The 119Sn Mössbauer spectrum of Ca2SnN2 in Cmce, no. 64 was studied in DFT-r2SCAN, where its Sn isomer shift relative to CaSnO3 or SnO2 equals 1.65 mm/s, its ΔEQ(Sn) equals -1.49 mm/s, its principal EFG component Vzz at the Sn site equals 17.6 ×10²¹ V/m² and its Sn-site field-gradient asymmetry parameter equals 0.37.
The 119Sn Mössbauer spectrum of PrMgSn in Pnma, no. 62 was studied in DFT-r2SCAN, where its Sn isomer shift relative to CaSnO3 or SnO2 equals 1.79 mm/s, its ΔEQ(Sn) equals -0.96 mm/s, its principal EFG component Vzz at the Sn site equals 11.6 ×10²¹ V/m² and its Sn-site field-gradient asymmetry parameter equals 0.13.